Calculated properties

PET-OMat-S (machine-learned potential) run on Co₂PdB (Cmcm, No. 63) (remark: without LO-TO splitting) finished: highest optical phonon frequency at Γ = 565 1/cm
r²SCAN run on NaSmSe₂O₇ (P2₁/c, No. 14) finished: conduction-band effective mass = 2.10 m₀
r²SCAN run on Sr2Zn4InAl3 (P-4m2) finished: plasma energy = 5.78 eV, Fermi-surface rms average of vF = 8.80 ×10⁵ m/s, resistivity–mean free path product (ρλ) = 13.4 ×10⁻¹⁶ Ω m², minimum unscreened plasma frequency = 5.50 eV, ωp,max = 5.91 eV, resistivity–mean free path product along the best axis = 12.7 ×10⁻¹⁶ Ω m²
r2SCAN + spin-orbit coupling run on Co₃Mg₂Ge (P6₃/mmc, No. 194) finished: m_orb(Co) for M ∥ c = 0.089 Bohr magnetons, orbital moment μL of Co for spins parallel to the a axis = 0.066 Bohr magnetons
r2SCAN+rVV10 run on Sn₅GeCl₁₂ (C2/m, No. 12), Sn-119 Moessbauer spectrometry finished: ⟨δ⟩ relative to CaSnO₃ or SnO₂ = 4.41 mm/s
r2SCAN with HSE06 band edges run on wurtzite GaN (P63mc), Mo on Ga's site, in the growth that favours it most (remark: further charges may be stable) finished: defect formation energy of the +3 charge state for EF at the valence band edge = -2.24 eV, defect formation energy of the +2 charge state for EF at the valence band edge = -1.24 eV, defect formation energy of the +1 charge state for EF at the valence band edge = 0.16 eV
r2SCAN+U run on SrCa3Mn8O16 (Pm) finished: volume per atom = 11.1 Å³/atom
r²SCAN run on InAg₂BS₄ (I-4, No. 82) finished: bulk modulus = 74 GPa